Simulation summary

When monoclinic CaGe₂VO₇ in #5 is calculated with r²SCAN+U, the electron effective mass m* is 8.80 mₑ.
We ran r2SCAN on monoclinic Pt₈Zn₂Si (platinum zinc silicide) in #12 and found that its zz component of the Zn electric-field-gradient tensor in its principal axis system is 4.24 ×10²¹ V/m², its quadrupole asymmetry parameter for zinc is 0.54, its magnitude of the Zn quadrupole coupling constant is 12.5 MHz, its highest nuclear quadrupole resonance frequency of zinc is 3.57 MHz, its zz component of the Si electric-field-gradient tensor in its principal axis system is -1.58 ×10²¹ V/m² and its quadrupole asymmetry parameter for silicon is 0.72.
When the (310) surface of Ti5CN4 in I4/m is calculated with r2SCAN, the E_vac − EF is 2.98 eV.
When holes in Na2Ca2(CO3)3 in Amm2 is calculated with HSE06 + spin-orbit coupling, the S at carrier concentration 1e+18 cm⁻³ and T = 300 K is 646 μV/K, the S at carrier concentration 1e+19 cm⁻³ and T = 300 K is 448 μV/K, the S at carrier concentration 1e+20 cm⁻³ and T = 300 K is 255 μV/K and the S at carrier concentration 1e+21 cm⁻³ and T = 300 K is 94 μV/K.
When Lu3AlTe6 in R-3 is calculated with SG4, the enthalpy of formation is -1.00 eV atom⁻¹.
We ran HSE06 on orthorhombic ZnScInSe₃ (zinc scandium indium selenide) in #63 and found that its computed band-gap energy is 1.75 eV.
We ran r²SCAN+rVV10 on P42/mnm RuO2(101) on Pnnm FeAs2(010) (remark: this method failed a lab check: work of separation) and found that its separation work is 1.40 J/m^2.
When trigonal Al₂Cd₂LiNaF₁₂ in #150 is calculated with r²SCAN+rVV10, the net magnetic moment μ is 0.00 μB/atom.
We ran r2SCAN on monoclinic ZrTiO₄ (zirconium titanium oxide) in #13 and found that its energy above the convex hull of competing phases is 5 meV/atom.
We ran r2SCAN on Mg14CuBi in P-6m2 and found that its unscreened Drude plasma energy is 4.70 eV, its smallest eigenvalue of the unscreened plasma frequency tensor is 4.44 eV, its lowest plasmon frequency is 11.36 eV, its negative of the ratio of the real to the imaginary part of the permittivity at 633 nm is 1.7, its absorptance averaged over the solar spectrum in the opaque limit is 16 % and its T_lum (film thickness 10 nm) is 19 %.
We ran r2SCAN on triclinic Ti₃Hf₃C₂N₃(221) surface in #1 and found that its surface energy σ is 1.87 J/m^2.
When cubic Nb₇Ge (niobium germanide) in #210 is calculated with r2SCAN, the net magnetic moment μ is 0.00 μB/atom.
When orthorhombic Mg₂Pt₅Sb (magnesium platinum antimonide) in #55 is calculated with r2SCAN, the zz component of the Mg electric-field-gradient tensor in its principal axis system is -0.78 ×10²¹ V/m², the quadrupole asymmetry parameter for magnesium is 0.99, the magnitude of the Mg quadrupole coupling constant is 3.75 MHz, the highest nuclear quadrupole resonance frequency of magnesium is 0.992 MHz, the zz component of the Sb electric-field-gradient tensor in its principal axis system is 7.73 ×10²¹ V/m² and the quadrupole asymmetry parameter for antimony is 0.15.
When Ca2SiB2O7 in P-421m is calculated with r2SCAN, the nearest-neighbour B–O distance is 1.38 Å, the nearest-neighbour Si–O distance is 1.64 Å and the nearest-neighbour Ca–O distance is 2.33 Å.
When rhombohedral Co₃Sb₄O₆F₆ in #146 is calculated with r²SCAN+U and HSE06 (remark: signs depend on the cell's orientation), the piezoelectric stress coefficient e11 is 0.10 C m⁻², the piezoelectric stress coefficient e14 is -0.06 C m⁻², the piezoelectric stress coefficient e15 is -0.32 C m⁻², the piezoelectric stress coefficient e22 is 0.44 C m⁻², the piezoelectric stress coefficient e31 is -0.23 C m⁻² and the piezoelectric stress coefficient e33 is 0.50 C m⁻².
We ran r2SCAN on monoclinic PtY₄AsSe₂ in #10 and found that its elastic modulus c44 is 53.4 GPa, its elastic modulus c55 is 43.3 GPa, its elastic modulus c66 is 42.5 GPa, its elastic modulus c15 is -8.8 GPa, its elastic modulus c25 is 15.9 GPa and its elastic modulus c35 is 1.1 GPa.